Simulation summary

Na2AuH5 [I4mm] | r²SCAN | E_above_hull 39 meV atom⁻¹ | atomisation energy per atom 2.31 eV per atom | theoretical density 4.15 g cm⁻³ | DFT+SOC formation energy -0.169 eV per atom